Calculated properties

Compound	Symmetry	Theory	Optical transition energy (median) [eV]	Total energy with respect to the P43212 structure [meV per atom]
diamond cubic Si	Fd-3m	DFT (r2SCAN)	4.163	-207.6